| Compound | Symmetry | Method | Remark | Result |
|---|---|---|---|---|
| GaSiO3 | P-31m | PBEsol | - | conventional cell volume (10 atoms) 114.8 Å³ |
| Cs2RbTl2Br7 | I4/mmm | r²SCAN+rVV10 | - | conventional cell volume (24 atoms) 945.6 Å³ |
| dimanganese antimonide | P4/nmm | PET-OMat-S (machine-learned potential) | not the ground state | conventional cell volume (6 atoms) 101.1 Å³; volume per atom 16.84 Å³ |
| Ag3Ni | Pm-3m | PBEsol | - | conventional cell volume 60.19 Å³; number of formula units Z 1 |
| CaPt2Al3 | P6/mmm | r2SCAN | - | conventional cell volume 320.8 Å³; number of formula units Z 3 |
| Co2RbO4 | Cc | r²SCAN+U | - | conventional cell volume (28 atoms) 468.7 Å³; volume per atom 16.74 Å³ |
| Ba10As3P3 | Amm2 | r2SCAN | - | conventional cell volume 1180 Å³; number of formula units Z 2 |
| CsHPO3F | P-1 | r2SCAN | - | conventional cell volume 227.9 Å³; number of formula units Z 2 |
| Al4Pd2Li | R-3m | r2SCAN | - | conventional cell volume (hexagonal axes, 21 atoms) 321.1 Å³ |
| ScBi3Se6 | R3m | rVV10 | - | conventional cell volume (hexagonal axes, Z = 3) 861.1 Å³; volume per atom 28.70 Å³ |
| Ga3Pd2La | P6/mmm | r2SCAN | - | conventional cell volume 110.0 Å³; number of formula units Z 1; volume per atom 18.33 Å³ |
| Pt9Ti2Mg | P4/mmm | HISS | - | conventional cell volume 177.4 Å³; number of formula units Z 1; volume per atom 14.78 Å³ |
| manganese ditelluride | Pa-3 | LDA | - | conventional cell volume 245.5 Å³; number of formula units Z 4; volume per atom 20.46 Å³ |
| ZnAsP | P21 | HSE06 | - | conventional cell volume (6 atoms) 135.7 Å³ |
| NiMoSi | Pnma | r2SCAN | - | conventional cell volume 150.6 Å³; number of atoms in the cell 12 |
| FeSi3 | Fmmm | r2SCAN | - | conventional cell volume 849.3 Å³; number of atoms in the cell 64 |